formula	symmetry	functional	result
Sc2ZnGeO6	R3	DFT (LDA)	calculated bandgap 3.40 eV
NiInPuO6	P-31c	r2SCAN+U	energy above the ground-state hull 138 meV/atom; density 7.80 g/cm^3
YTi3	P63/mmc	DFT-r2SCAN	net magnetic moment μ 0.00 Bohr magnetons per atom
(NH4)2MnF6	P63mc	r2SCAN+U+rVV10	distance between the nearest nitrogen and hydrogen atoms 1.02 Å; distance between the nearest manganese and fluorine atoms 1.81 Å